According to HISS, Ag3NbS2TeSe [Cm] (-2% equibiaxial strain in (001)) has a calculated E_gap of 2.27 eV.
According to r2SCAN, HfMoCr [Imma] has a second-order elastic constant C11 of 242 GPa, a second-order elastic constant C12 of 118 GPa, a second-order elastic constant C13 of 95.8 GPa, a second-order elastic constant C22 of 302 GPa, a second-order elastic constant C23 of 128 GPa and a second-order elastic constant C33 of 194 GPa.